Simulation summary

r2SCAN+rVV10 gives cubic double perovskite strontium aluminum niobate a unit cell volume (Z = 4) of 468.8 Å³ and a volume per atom of 11.72 Å³.
GFN1-xTB (tight binding) gives SnSi3CGe3 [R3m] a unit cell volume (hexagonal axes, 24 atoms) of 500.2 Å³.
hybrid DFT (HSE06) predicts that K6Co4O11 [C2/m, monoclinic] has a unit cell volume (Z = 2) of 755.2 Å³ and a volume per atom of 17.98 Å³.
DFT (PBE) predicts that In4GaSb5 [Imm2, orthorhombic] has a unit cell volume (20 atoms) of 702.9 Å³.
BKS (force field) predicts that orthorhombic tridymite (SiO2) [C2221] has a unit cell volume (24 atoms) of 355.5 Å³.
DFT (r2SCAN) gives Cs2KHfOF5 [I4mm, tetragonal] a unit cell volume of 395.7 Å³ and a number of formula units Z of 2.
DFT (PBEsol) predicts that dizinc stannate [Pbam, orthorhombic] has a unit cell volume (Z = 2) of 163.1 Å³.
DFT (r2SCAN) gives K3Cd4As4 [I4/mmm] a unit cell volume (Z = 2) of 591.4 Å³.